1. Ta3Ir3Cu4 (P3m1): PBEsol energy of formation 0.14 eV per atom